First-principles data

According to r²SCAN, Zr2NbPd (space group P4/mmm) has an E<sub>f</sub> of -0.33 eV per atom.
According to r²SCAN+D3(BJ)-ATM, trigonal ZrNb<sub>2</sub>Si<sub>2</sub>C<sub>5</sub> (space group P3m1) has an E<sub>f</sub> of -0.10 eV per atom.